Computed values

compound & symmetry & system & functional & remark & net spin moment [μ_B/atom] & expt. \\
\hline
Gd2BiI2 & P-3m1 & - & r2SCAN+rVV10 & - & 0.00 & - \\
berthierite (FeSb2S4) & - & - & r2SCAN+D3 & D3 may have made this false; in its own antiferromagnetic order & 0.00 & - \\
Li2Mn2GeTe5 & Cmc2_1 & - & r2SCAN & - & 0.00 & - \\
CuS2O7 & P-1 & at 3 GPa & PBEsol & - & 0.10 & - \\
MnPt9Au2 & P4/mmm & - & r2SCAN+SOC & - & 0.40 & - \\
Fe3Rh2 & I4/mmm & - & r2SCAN & - & 2.28 & Fe0.6Rh0.4 (alloy): saturation moment per atom = 2.26 μB (0 K) \\
SnSi23O48 & Cmmm & - & r2SCAN0 & - & 0.00 & - \\
Ce3Te4 & I-43d & - & HISS & - & 0.57 & - \\
MnFe & P6mm & - & EV93 & - & 3.00 & - \\
La5In2Bi & I4/mcm & - & r2SCAN & - & 0.01 & - \\
Pt2Al3Si & R3m & - & r2SCAN & - & 0.00 & - \\
double perovskite Cs2AgCrBr6 & - & - & r2SCAN+U+rVV10 & - & 0.00 & - \\
Rb5RuO4 & P4/nmm & - & r2SCAN+rVV10 & - & 0.00 & - \\
CrXeF6 & P2_1/c & - & r2SCAN+rVV10 & - & 0.00 & - \\
MnHgCl2 & C2/m & - & SOGGA & - & 0.00 & - \\
CaLaCoFeO6 & Pc & - & r2SCAN+U & - & 0.60 & - \\
VFe6Ni7 & P4/mmm & under 1.5 GPa & PBEsol & - & 1.33 & - \\
Sr2BN2F & Pnma & - & r2SCAN & - & 0.00 & - \\
RbNpSe2 & R-3m & - & r2SCAN+rVV10 & - & 1.00 & - \\
Cr9CoB6 & I4/m & - & r2SCAN & - & 0.00 & - \\
La2AgIn3 & P3m1 & - & r2SCAN & - & 0.00 & - \\
Y3Co8 & Im-3m & - & r2SCAN & - & 1.08 & - \\
Cd32SnSe23S8 & Cm & - & HSEsol & the magnetic order is undecided & 0.03 & - \\
LaBS3 & Pna2_1 & - & r2SCAN & - & 0.00 & - \\
Mn2AlB2 MAB phase & - & - & PBEsol & - & 0.13 & - \\
CsRbBeSiTe4 & C2 & - & r2SCAN+rVV10 & - & 0.00 & - \\
LuCoC2 & Amm2 & - & r2SCAN+rVV10 & - & 0.00 & - \\
Rb2NbCl6 & Fm-3m & - & r2SCAN+rVV10 & - & 0.11 & - \\
Ta2VN5 & P6_3/mmc & - & r2SCAN & - & 0.00 & - \\
EuNiGe2 & Cmcm & - & r2SCAN & - & 0.00 & - \\
LiBO2 & Pnma & - & r2SCAN+rVV10 & - & 0.00 & - \\
CdBiAs & C2/m & - & r2SCAN+rVV10 & - & 0.00 & - \\